compound	symmetry	method	result
In₃Te₄	R3̄m	optB86b-vdW	unit cell volume (hexagonal axes, Z = 3) 649.3 Å³
CaCdZn	P6̄m2	r²SCAN	unit cell volume 71.01 Å³; number of formula units Z 1
B2 RbCl	-	PBEsol	cell volume 58.76 Å³; number of formula units Z 1
InGaAsSb	R3m	PET-MAD-S 1.6 (machine-learned potential)	volume of the unit cell (hexagonal axes) 345.7 Å³; number of formula units Z 3
SnOS	P2₁3	PBEsol	unit cell volume 188.0 Å³; number of formula units Z 4; volume per atom 15.67 Å³
YLuSi2	Amm2	HSE06	unit cell volume (Z = 2) 166.6 Å³
Sn3Sb2	R-3m	rev-vdW-DF2	conventional cell volume (hexagonal axes, Z = 3) 447.9 Å³
Ag₄HgGe₂S₇	Cc	r²SCAN	cell volume V (56 atoms) 1270 Å³
TaNbSb₂	Pmm2	PBEsol	cell volume V 165.4 Å³; number of formula units Z 2; volume per atom 20.67 Å³
Hf₂ZrSnSe₈	P1	PBE	cell volume 286.6 Å³; number of formula units Z 1; volume per atom 23.89 Å³
CsPH	C2/m	PET-MAD-S 1.6 (machine-learned potential)	cell volume 333.3 Å³; number of atoms in the cell 12
CdSnSbP	Cc	r²SCAN	unit cell volume 477.4 Å³; number of atoms in the cell 16
Sr₂MgP₂	Ibam	r²SCAN+rVV10	unit cell volume 526.8 Å³; number of formula units Z 4
Cs₃RbTl₂In₂Te₄	Pm	HSE06	volume of the unit cell 548.5 Å³; number of formula units Z 1
SbBr₄Cl	P1̄	r²SCAN+D4	unit-cell volume (Z = 2) 420.0 Å³
L12 MnPt3	Pm-3m	PBE	unit-cell volume 60.76 Å³; number of atoms in the cell 4; volume per atom 15.19 Å³
IrPt	Pm-3m	r²SCAN	cell volume V (Z = 1) 30.24 Å³; volume per atom 15.12 Å³
In3Sn	I4/mmm	revPBE	unit cell volume (Z = 2) 232.5 Å³
LiPbN	P42/mmc	PET-MAD-S 1.6 (machine-learned potential)	unit cell volume 101.3 Å³; number of formula units Z 2; volume per atom 16.89 Å³
YFe₆Si₆	P6/mmm	r²SCAN	unit-cell volume 168.7 Å³; number of formula units Z 1; volume per atom 12.98 Å³
V2Be3Zn	P63/mmc	r²SCAN	unit-cell volume 126.8 Å³; number of atoms in the cell 12
Rb3LiI4	Pm-3m	PBEsol	unit-cell volume (8 atoms) 356.2 Å³; volume per atom 44.53 Å³
CsHfCl₅	Immm	r²SCAN+rVV10	conventional cell volume 422.9 Å³; number of atoms in the cell 14
LiPd₂Cu	R3̄m	PBEsol	conventional cell volume (hexagonal axes) 160.0 Å³; number of formula units Z 3